| Formula | Space group | Theory | Result |
|---|---|---|---|
| trigonal MoBS3 | P-3m1, trigonal | r²SCAN+D4 | cell volume 168.2 Å³; number of atoms in the cell 10 |
| monoclinic MgZnC2N4 | C2/m, monoclinic | HSE06 | volume of the unit cell (16 atoms) 173.4 Å³; volume per atom 10.84 Å³ |
| tetragonal Rh2KAs2 | I4/mmm, tetragonal | r2SCAN | unit cell volume 214.5 Å³; number of atoms in the cell 10 |
| scheelite-type WEuO4 | - | PBE+U | cell volume V (Z = 4) 341.8 Å³ |
| cubic NiPdSi | F-43m, cubic | SevenNet-l3i5 (machine-learned potential) | unit cell volume (Z = 4) 172.1 Å³; volume per atom 14.35 Å³ |
| BaCo2H6 | P6/mmm | PBEsol | cell volume V 86.26 Å³; number of formula units Z 1; volume per atom 9.584 Å³ |
| orthorhombic ZnTaZr | Imma, orthorhombic | r2SCAN | volume of the conventional unit cell 223.8 Å³; number of atoms in the cell 12 |
| cubic Pt5Y | F-43m, cubic | PBEsol | unit cell volume (24 atoms) 408.9 Å³ |